{"compound": "Na₂CN₂", "space_group": "C2/m, no. 12", "system": "(201̄) surface plane, top layer N, then Na, from the bulk band edges", "method": "r²SCAN", "surface electron affinity χ [eV]": 0.80}
{"compound": "CdHgS₂", "space_group": "P3m1, no. 156", "system": "(112̄0) surface plane, 4.1 Å slab", "method": "HSE06", "surface electron affinity χ [eV]": 3.64}
{"compound": "MgCdTe2", "space_group": "P3m1", "system": "(10-10) surface, ending in CdTe over MgTe, from the bulk band edges", "method": "HSE06", "surface electron affinity χ [eV]": 3.86}
{"compound": "Sr₂GaNbO₆", "space_group": "I4/m, no. 87", "system": "(100) surface plane, top layer 2 O, then Sr₂GaNbO₂, from the bulk band edges", "method": "HSE06", "surface electron affinity χ [eV]": 2.58}